We ran PBEsol on Mg3N2 (P6_3/mmc) (-2.25% (0001) biaxial strain, out-of-plane dimension fixed) and found that its strain energy per atom is 12.73 meV/atom and its mean in-plane stress (negative in compression) is -7.619 GPa.